Simulation summary

## F₅O₇V₄ (space group P1), at T = 600 K
r2SCAN+U results
a-axis phonon thermal conductivity κph: 2.1 W/m·K
LTC along the b-axis: 2.4 W/m·K
lattice thermal conductivity along the c axis: 1.9 W/m·K